Cd₂SeTe [R3m] | bond-order (force field) | cell volume V (hexagonal axes): 367.9 Å³ | number of atoms in the cell: 12 | volume per atom: 30.66 Å³
Ru₅TaSc₄ [P4/mmm] | r2SCAN+rVV10 | conventional cell volume (Z = 1): 160.1 Å³
HeMnF3 [I4/mcm] | r2SCAN+U | unit-cell volume (20 atoms): 232.0 Å³
Al₄InNP₄ [R3m] | DFT (PBEsol) | cell volume (hexagonal axes): 577.0 Å³ | number of atoms in the cell: 30
Al₈W₃Mo₃ [Amm2] | r2SCAN meta-GGA | volume of the unit cell: 425.9 Å³ | number of formula units Z: 2
PNH3F [P21/c] | r2SCAN+D4 | unit-cell volume: 263.5 Å³ | number of atoms in the cell: 24
Al₂GaPSb₂ [Imm2] | PET-OMat-S (machine-learned potential) | unit cell volume (12 atoms): 321.2 Å³
GaRuMg [Cmcm] | r2SCAN meta-GGA | cell volume (Z = 4): 188.4 Å³ | volume per atom: 15.70 Å³
MnP-type MoAs [Pnma] | DFT (PBEsol) | cell volume: 126.9 Å³ | number of formula units Z: 4
InRbI₂ [C2/c] | DFT (PBEsol) | conventional cell volume (16 atoms): 703.4 Å³
Ge5Sn [R32] | DFT (PBE) | volume of the conventional unit cell (hexagonal axes, 18 atoms): 388.8 Å³
cubic perovskite GeTiO₃ | DFT (PBEsol) | cell volume V: 56.70 Å³ | number of atoms in the cell: 5
Na₆Se₅O [P3] | DFT (PBEsol) | unit cell volume: 292.6 Å³ | number of atoms in the cell: 12
TaPtF₆ [Fm-3m] | r2SCAN meta-GGA | unit cell volume: 648.2 Å³ | number of atoms in the cell: 32
Ga₆NbTi [P4/mmm] | r2SCAN meta-GGA | volume of the unit cell (Z = 1): 124.4 Å³
ZnSb2 [Immm] | r2SCAN meta-GGA | unit-cell volume (12 atoms): 296.5 Å³ | volume per atom: 24.71 Å³